DFT results

When Ti2Ag5 (I4/mmm) (+0.75% [100] uniaxial strain) is calculated with r2SCAN, the density of electronic states g(E) within roughly 0.2 eV on either side of the Fermi level is 0.410 states/eV per atom, the strain energy is 0.153 meV atom⁻¹ and the uniaxial normal stress (compression negative) is 0.503 GPa.